* Al4NP3 (R3m): BEEF-vdW (remark: doubtful: it includes the strain energy of another functional's geometry) formation energy -0.60 eV per atom
* HgCd4S4Te (I-4m2): PET-MAD-S 1.6 (machine-learned potential) formation energy -0.64 eV per atom
* IrPb2NaO6 (R3): DFT (r2SCAN) formation energy -1.16 eV per atom
* GaFe8C4 (I4/m): DFT (r2SCAN) (remark: doubtful: it includes the strain energy of another functional's geometry) formation energy 0.26 eV per atom
* Mg3Li2Cl8 (C2/m): DFT (r2SCAN) formation energy -2.12 eV per atom
* Ni2Ta (Cmmm): hybrid DFT (HSE06) formation energy -0.04 eV per atom
* Os2Ta (I41/amd): DFT (r2SCAN) formation energy -0.22 eV per atom
* V2NiCo3Si6 (Fmm2): DFT (LDA) (remark: doubtful: it includes the strain energy of another functional's geometry) formation energy -0.49 eV per atom
* K4Cu2SbBi (Amm2): PET-OMAD-S (machine-learned potential) formation energy -0.24 eV per atom
* MnAuO3 (P21/m): r²SCAN+U formation energy -1.11 eV per atom
* SnHgCuAgTe4 (I-4): DFT (r2SCAN) formation energy -0.19 eV per atom
* In2Cu3Ag (P3m1): SCAN formation energy 0.20 eV per atom
* BiMgTi(PO4)3 (R3c): DFT (r2SCAN) formation energy -2.47 eV per atom
* Al3Pd3ZrY2 (Amm2): DFT (r2SCAN) formation energy -0.85 eV per atom
* RhNbP (Pnma): DFT (r2SCAN) formation energy -0.97 eV per atom
* MoTiHf2N2 (Amm2): optB88-vdW (remark: doubtful: it includes the strain energy of another functional's geometry) formation energy -1.21 eV per atom
* Sb6S2Se2Te5 (C2/m): r²SCAN+D3(BJ) formation energy -0.19 eV per atom
* MgLiP (P63mc): DFT (r2SCAN) formation energy -0.80 eV per atom
* AgAlP2S6 (P-31c): HSE06+D3 formation energy -0.53 eV per atom
* MgWPt6 (Fm-3m): DFT (r2SCAN) formation energy -0.47 eV per atom
* MnCaLi2Cl8 (P-1): r²SCAN+U+rVV10 formation energy -1.73 eV per atom
* MnTiVSe2S2 (Cm): DFT (r2SCAN) formation energy -1.26 eV per atom
* GaAsS4 (I-4): r²SCAN+rVV10 formation energy -0.35 eV per atom
* VSe2 (C2/m): r²SCAN+rVV10 formation energy -0.85 eV per atom
* PbZnCa (P63mc): DFT (r2SCAN) formation energy -0.49 eV per atom
* Zr3CoNi (C2/m): DFT (r2SCAN) formation energy -0.19 eV per atom
* NiRh3B2 (C2/m): DFT (r2SCAN) formation energy -0.30 eV per atom
* Y3S5 (P21/c): r²SCAN+rVV10 formation energy -2.25 eV per atom
* OsRb2Cl6 (I4/mmm): r²SCAN+rVV10 formation energy -1.51 eV per atom
* Mg5Se4S (Immm): DFT (r2SCAN) formation energy -1.50 eV per atom
* CoCuK2Cl6 (P-1): r²SCAN+U formation energy -1.43 eV per atom
* SmNiC2 (Amm2): DFT (r2SCAN) formation energy -0.41 eV per atom